Calculated properties

With DFT-HSE06, we obtain for As1 Ge1 K1 (R3m) a theoretical least direct gap of 0.98 eV.
With DFT-PBEsol, we obtain for rhombohedral elemental antimony a bulk modulus of 45 GPa. When it is measured, the bulk modulus is 39.8 GPa.
Calculations on Fe4 K2 O7 (P$\bar{3}$1m) with DFT-PBE yield a largest atomic moment of 3.60 μB, a magnetisation of 0.00 T and a lead of parallel spins over the best other order of -322 meV per magnetic atom.
With DFT-PBE, we obtain for In4 Mg1 Pt4 (R$\bar{3}$m) a magnetic moment of 0.00 μB/atom.
Calculations on NaCl-type gadolinium monophosphide with DFT-PBE yield a density of 6.63 g/cm³, a cohesive energy of 5.21 eV/atom and a states at Fermi level of 0.09 per eV per atom. Experimentally, it has a density of 6.668 g/cm³ (X-ray).
Calculations on Al8 Os1 Ru3 (Immm) with PET-OMAD-S (machine-learned potential) yield a transverse speed of sound in a polycrystal of 3.934 km/s and an elastic Debye temperature of 542.5 K.
Calculations on B1 Ge1 Ta1 (Cmcm) (element: Ge) with PET-OMAD, harmonic (on a structure that the potential relaxed and DFT didn't) yield a lowest optical phonon at Γ (negative if imaginary) by a learned potential of 126 cm⁻¹, a highest phonon at Γ without the LO shift by a learned potential of 761 cm⁻¹, a lowest phonon among the waves that double the cell (negative if imaginary) by a learned potential of 71 cm⁻¹, a most imaginary phonon (negative, or 0 if there is none) by a learned potential of 0 cm⁻¹, a top of the phonon spectrum by a learned potential of 765 cm⁻¹ and a mean phonon frequency by a learned potential of 286 cm⁻¹.
Calculations on Bi1 H1 Sr1 Zn1 (P3m1) with DFT-HSE06 yield a theoretical band gap of 1.11 eV.